## La2MgMoO6 (P2_1/c)
r2SCAN+U results
maximum local magnetic moment: 1.08 Bohr magnetons
spontaneous magnetization: 0.00 T
E(lowest non-FM order) − E(FM): -1 meV per magnetic atom

## TiV2Cr (Immm)
r²SCAN results
maximum local magnetic moment: 1.47 Bohr magnetons
spontaneous magnetization: 0.00 T
Fermi-level spin polarization magnitude: 0.00 %
E(lowest non-FM order) − E(FM): -25 meV per magnetic atom

## Ba5Ru2O9(O2) (C2/c)
r²SCAN results
maximum local magnetic moment: 1.42 Bohr magnetons
spontaneous magnetization: 0.00 T
E(lowest non-FM order) − E(FM): -36 meV per magnetic atom

## Cu8Ga7OsO16 (P1)
r2SCANh results
remark: the magnetic order is undecided
maximum local magnetic moment: 0.20 Bohr magnetons
spontaneous magnetization: 0.03 T
E(lowest non-FM order) − E(FM): 0.0 meV per magnetic atom

## Cu3IrO5 (P-1)
r²SCAN results
remark: the magnetic order is undecided
maximum local magnetic moment: 0.61 Bohr magnetons
spontaneous magnetization: 0.00 T
Fermi-level spin polarization magnitude: 0.00 %

## Mn5B6 (Cmmm)
r²SCAN results
maximum local magnetic moment: 2.43 Bohr magnetons
spontaneous magnetization: 1.46 T
Fermi-level spin polarization magnitude: 23 %
E(lowest non-FM order) − E(FM): 8 meV per magnetic atom

## CaCuZnMnSe4 (P3m1)
r²SCAN results
maximum local magnetic moment: 4.23 Bohr magnetons
spontaneous magnetization: 0.00 T
Fermi-level spin polarization magnitude: 0.00 %
E(lowest non-FM order) − E(FM): -113 meV per magnetic atom

## Sr4Pb4FeAl3V4O24 (P-43m)
r²SCAN results
maximum local magnetic moment: 3.83 Bohr magnetons
spontaneous magnetization: 0.00 T
E(lowest non-FM order) − E(FM): -44 meV per magnetic atom